Simulation summary

- Y2FeIr4P3 (P-4m2): r²SCAN 3p orbital population per P atom (occupied states) 3.6, DOS-weighted average of E − EF over occupied P 3p states -5.62 eV
- AsGa6N5 (P31m): r²SCAN hole effective mass (harmonic mean over directions) 0.393 m₀
- Nb2O15Pb2Se4 (C2/c): r²SCAN r2SCAN band gap without spin-orbit coupling 3.05 eV; vs measured: Nb2O15Pb2Se4 (monoclinic): band gap = 3.15 eV
- hexagonal MoP (10-10) deposited on tetragonal NaMgAs (001): r2SCAN+rVV10 with HSE06 band edges (remark: this method failed a lab check: a barrier's change between two metals on one substrate) barrier height ΦBn 1.67 eV, barrier height ΦBp 0.08 eV
- O3W (P-421m), positive charge carriers (holes): HSE06 + spin-orbit coupling Seebeck coefficient (1e+18 cm⁻³ doping, 600 K) 734 μV K⁻¹, Seebeck coefficient (1e+19 cm⁻³ doping, 600 K) 536 μV K⁻¹, Seebeck coefficient (1e+20 cm⁻³ doping, 600 K) 339 μV K⁻¹, Seebeck coefficient (1e+21 cm⁻³ doping, 600 K) 155 μV K⁻¹
- NiPdSc (C2/m): r²SCAN unscreened Drude ħω_p 4.08 eV, minimum unscreened plasma energy over polarizations 3.35 eV, energy of the lowest-lying plasmon 11.23 eV, plasmonic quality factor −ε1/ε2 at 633 nm 0.04, fraction of incident sunlight absorbed by an opaque specimen 43 %, T_lum (film thickness 10 nm) 22 %
- Ge4O9Pb (C2), electron carriers: r2SCAN + spin-orbit coupling Seebeck coefficient (1e+18 cm⁻³ doping, 300 K) -642 μV K⁻¹, Seebeck coefficient (1e+19 cm⁻³ doping, 300 K) -444 μV K⁻¹, Seebeck coefficient (1e+20 cm⁻³ doping, 300 K) -252 μV K⁻¹, Seebeck coefficient (1e+21 cm⁻³ doping, 300 K) -94 μV K⁻¹
- P2/c GdTaO4(001) on P63/mmc WSe2(0001): r2SCAN+rVV10 with HSE06 band edges (remark: 4f levels left out) valence band offset (GdTaO4 relative to WSe2) -3.19 eV, conduction band offset (GdTaO4 relative to WSe2) 0.999 eV
- LaNNi2O5 (P-1): r2SCAN+U net magnetization 0.0 μB/atom
- As4Ca2Ir3 (P4mm), uniaxial [001] strain of +1.5%: PBEsol E(ε) − E(0) 1.360 meV per atom, applied uniaxial stress (σ > 0 for tension) 1.502 GPa
- CsHoMnCl6 (P312): r2SCAN+U+rVV10 me* (∥ ab) 4.4 m₀, electron mass parallel to the c-axis 22 m₀
- Cl6Fr2Mo (Fm-3m): HSE06 calculated smallest direct band-gap energy Eg,dir 1.64 eV
- MnNbS5 (P21/m): r2SCAN+rVV10 elastic stiffness constant C46 -12.9 GPa
- cubic Ca3SnO (100) covered by tetragonal SrO2 (001): r2SCAN+rVV10 with HSE06 band edges valence band offset (SrO2 relative to Ca3SnO) -4.44 eV, conduction band offset (SrO2 relative to Ca3SnO) 0.03 eV
- Al17Pd7Sc6 (Fm-3m): r²SCAN average volume per atom 16 Å³ per atom
- Au2Cs2S4Sn (Fddd), at a temperature of 300 K: r2SCAN+rVV10 lattice thermal conductivity along the a axis 1.2 W/(m·K), LTC along the b-axis 0.54 W/(m·K), κL along c 0.43 W/(m·K)